ScAlGe [P-62m] by DFT (PBEsol) => electron-phonon resistivity at 300 K 89.2 uOhm cm
IrPt3Sb8 [R-3], antimony-site bismuth (Bi_{Sb}) (next to 3 Pt and 1 Sb), Bi doping level: 6.25% by DFT (PBEsol) => DOS near E_F (about ±0.4 eV) 0.390 states/eV per atom